At the DD-r2SCANH level, CaBaNH (space group P63mc) shows an optical absorption threshold at 10 per micron of 3.242 eV, a R(589 nm) of 17.63 %, an optical constant n at 589 nm of 2.447, an optical extinction coefficient at a wavelength of 589 nm of 0.000, an optical constant n at 193 nm of 1.836 and an optical extinction coefficient at a wavelength of 193 nm of 1.615.
According to r2SCAN+D3(BJ), CN6O (space group Pnma) (at 2 GPa) has an optical absorption threshold at 10 per micron of 3.921 eV, a R(589 nm) of 12.46 %, an optical constant n at 589 nm of 2.091, an optical extinction coefficient at a wavelength of 589 nm of 0.000, an optical constant n at 193 nm of 2.008 and an optical extinction coefficient at a wavelength of 193 nm of 0.509.
At the TASK level, ordered CdPbSe1.5Te0.5 (space group P3m1) shows an optical absorption threshold at 10 per micron of 2.753 eV, a R(589 nm) of 20.31 %, an optical constant n at 589 nm of 2.641, an optical extinction coefficient at a wavelength of 589 nm of 0.019, an optical constant n at 193 nm of 1.742 and an optical extinction coefficient at a wavelength of 193 nm of 1.833.
When BP (F-43m) is measured, the refractive index is 3.3 (at 496 nm, 298 K, Brewster angle). At the DFT (PBEsol) level, cubic BP shows an optical absorption threshold at 10 per micron of 3.482 eV, a R(589 nm) of 28.85 %, an optical constant n at 589 nm of 3.321, an optical extinction coefficient at a wavelength of 589 nm of 0.000, an optical constant n at 193 nm of 2.575 and an optical extinction coefficient at a wavelength of 193 nm of 3.844.
According to hybrid DFT (HSE06), Na2CdOTe (space group P4/mmm) has an optical absorption threshold at 10 per micron of 2.413 eV, a R(589 nm) of 22.13 %, an optical constant n at 589 nm of 2.713, an optical extinction coefficient at a wavelength of 589 nm of 0.385, an optical constant n at 193 nm of 1.764 and an optical extinction coefficient at a wavelength of 193 nm of 1.925.
At the hybrid DFT (HSE06) level, SnK2Br6 (space group I4/m) shows an optical absorption threshold at 10 per micron of 3.778 eV, a R(589 nm) of 9.018 %, an optical constant n at 589 nm of 1.858, an optical extinction coefficient at a wavelength of 589 nm of 0.000, an optical constant n at 193 nm of 2.787 and an optical extinction coefficient at a wavelength of 193 nm of 0.570.
According to DSH, MgZnBiSbN4 (space group Pc) (+1% biaxial strain in the (001) plane) has an optical absorption threshold at 10 per micron of 2.484 eV, a R(589 nm) of 27.02 %, an optical constant n at 589 nm of 3.165, an optical extinction coefficient at a wavelength of 589 nm of 0.000, an optical constant n at 193 nm of 2.203 and an optical extinction coefficient at a wavelength of 193 nm of 1.526.
According to hybrid DFT (HSE06), PbAg2Se2 (space group I4/mmm) has an optical absorption threshold at 10 per micron of 1.480 eV, a R(589 nm) of 40.02 %, an optical constant n at 589 nm of 4.023, an optical extinction coefficient at a wavelength of 589 nm of 1.264, an optical constant n at 193 nm of 1.389 and an optical extinction coefficient at a wavelength of 193 nm of 1.520.
At the r2SCAN+D3(BJ) level, PtSnSSe3 (space group Cm) shows an optical absorption threshold at 10 per micron of 1.484 eV, a R(589 nm) of 38.32 %, an optical constant n at 589 nm of 3.748, an optical extinction coefficient at a wavelength of 589 nm of 1.329, an optical constant n at 193 nm of 2.006 and an optical extinction coefficient at a wavelength of 193 nm of 2.079.
At the hybrid DFT (HSE06) level, TiCa2O4 (space group I4/mmm) shows an optical absorption threshold at 10 per micron of 4.651 eV, a R(589 nm) of 12.75 %, an optical constant n at 589 nm of 2.111, an optical extinction coefficient at a wavelength of 589 nm of 0.000, an optical constant n at 193 nm of 2.175 and an optical extinction coefficient at a wavelength of 193 nm of 0.786.
At the DFT (r2SCAN) level, SnCu2Cs2Te4 (space group C222) shows an optical absorption threshold at 10 per micron of 1.760 eV, a R(589 nm) of 23.81 %, an optical constant n at 589 nm of 2.746, an optical extinction coefficient at a wavelength of 589 nm of 0.620, an optical constant n at 193 nm of 1.686 and an optical extinction coefficient at a wavelength of 193 nm of 2.046.
At the DFT (PBEsol) level, ScAsO4 (space group P21/c) shows an optical absorption threshold at 10 per micron of 3.484 eV, a R(589 nm) of 16.76 %, an optical constant n at 589 nm of 2.386, an optical extinction coefficient at a wavelength of 589 nm of 0.001, an optical constant n at 193 nm of 2.057 and an optical extinction coefficient at a wavelength of 193 nm of 0.959.